We ran GGA-PBEsol on orthorhombic Ga2Se3 in Imm2 and found that its unit cell volume (Z = 2) is 244.2 Å³.
We ran optB86b-vdW on CoCuAl₄ in No. 166 and found that its unit cell volume (hexagonal axes) is 278.4 Å³, its number of atoms in the cell is 18 and its volume per atom is 15.47 Å³.
We ran r²SCAN on PbFeO₃ in No. 221 and found that its unit cell volume (5 atoms) is 57.64 Å³.
When LiAlMo2O8 in P-3m1 is calculated with r²SCAN, the unit cell volume (12 atoms) is 151.6 Å³.
When iron(III) selenide (Fe₂Se₃) in No. 59 is calculated with r2SCAN+rVV10, the unit cell volume (Z = 2) is 237.3 Å³.
We ran BEEF-vdW on Ta₃Pt in No. 223 and found that its unit cell volume (8 atoms) is 140.6 Å³.
We ran PBEsol+D3(BJ) on strontium disulfide (SrS₂) in No. 140 and found that its unit cell volume is 269.0 Å³, its number of formula units Z is 4 and its volume per atom is 22.41 Å³.
When orthorhombic tungsten phosphide is calculated with TPSS, the unit cell volume (Z = 4) is 115.5 Å³ and the volume per atom is 14.44 Å³.
When LaAg₄Si₂ in No. 139 is calculated with PET-OMat-S (machine-learned potential), the unit cell volume (14 atoms) is 272.2 Å³.
When CaPb₃Se₄ in No. 65 is calculated with HSE, the unit cell volume (16 atoms) is 459.8 Å³ and the volume per atom is 28.74 Å³.
We ran PET-OMAD-S (machine-learned potential) on Hf₇V in No. 187 and found that its unit cell volume (Z = 1) is 165.4 Å³ and its volume per atom is 20.68 Å³.
When AgBi(CO₃)₂ in No. 15 is calculated with r²SCAN, the unit cell volume is 526.0 Å³ and the number of atoms in the cell is 40.
When BC₂As in No. 25 is calculated with LDA, the unit cell volume is 36.01 Å³ and the number of atoms in the cell is 4.
When GeBiSb₃Te₇ in No. 156 is calculated with r2SCAN+rVV10, the unit cell volume is 385.4 Å³ and the number of formula units Z is 1.
When K2Ta3Ru8In2Sn5 in P-4m2 is calculated with r2SCAN+rVV10, the unit cell volume (Z = 1) is 451.4 Å³ and the volume per atom is 22.57 Å³.
We ran LDA on Pb₃HgSeTe₃ in No. 38 and found that its unit cell volume is 487.0 Å³, its number of formula units Z is 2 and its volume per atom is 30.44 Å³.
When TiRe₃Ru₂B₉ in No. 189 is calculated with r²SCAN, the unit cell volume (30 atoms) is 290.4 Å³.
We ran r²SCAN on Sc₂FeIr₅B₂ in No. 127 and found that its unit cell volume (20 atoms) is 265.6 Å³.
We ran rev-vdW-DF2 on Ag₃GeS₄ in No. 121 and found that its unit cell volume (Z = 2) is 365.0 Å³.
When InTe in C2/m is calculated with r2SCAN+rVV10, the unit cell volume (24 atoms) is 852.7 Å³.
We ran GGA-PBEsol on Ru₂CoNi₂Al₃ in No. 160 and found that its unit cell volume (hexagonal axes, Z = 3) is 292.4 Å³.
When LaBi₃S₆ in No. 14 is calculated with r2SCAN+rVV10, the unit cell volume is 998.0 Å³, the number of atoms in the cell is 40 and the volume per atom is 24.95 Å³.
When ZrNi₅Si in No. 123 is calculated with r²SCAN, the unit cell volume (Z = 1) is 87.85 Å³.
We ran PET-OMat-S (machine-learned potential) on LaCu2SnGe in I4mm and found that its unit cell volume (10 atoms) is 201.1 Å³ and its volume per atom is 20.11 Å³.
We ran PW91 on diamond-cubic germanium in No. 227 and found that its unit cell volume (8 atoms) is 191.0 Å³.
When ordered Ga₁.₅Al₀.₅NSb in No. 25 is calculated with PET-OMAD-S (machine-learned potential), the unit cell volume (8 atoms) is 147.1 Å³.
We ran r2SCAN+U on Ni₃CoMnGeO₈ in No. 160 and found that its unit cell volume (hexagonal axes) is 425.9 Å³, its number of formula units Z is 3 and its volume per atom is 10.14 Å³.
We ran rev-vdW-DF2 on W₃MoSe₈ in No. 187 and found that its unit cell volume is 247.0 Å³ and its number of formula units Z is 1.
When fluorite calcium fluoride is calculated with r2SCAN-L, the unit cell volume is 160.6 Å³ and the number of atoms in the cell is 12.
When α-Mg2V2O7 in P21/c is calculated with r²SCAN, the unit cell volume is 514.8 Å³ and the number of formula units Z is 4.
We ran r2SCAN+rVV10 on Cs₄KInTe₄ in No. 82 and found that its unit cell volume (20 atoms) is 987.8 Å³ and its volume per atom is 49.39 Å³.
When TiIrCoCu in F-43m is calculated with MACE-MPA-0 (machine-learned potential), the unit cell volume (Z = 4) is 212.0 Å³.